formula	space group	case	functional	margin from the conduction edge up to the lowest empty d level by G0W0 from r2SCAN [eV]
CrRh₂VO₆	R3, #146	start: r²SCAN	spin-polarised G0W0@r2SCAN	0.00
Rb2CaFeF6	Immm	start: r²SCAN	spin-polarised G0W0@r2SCAN	1.01
NiCoO2	R-3m	start: r²SCAN	spin-polarised G0W0@r2SCAN	0.00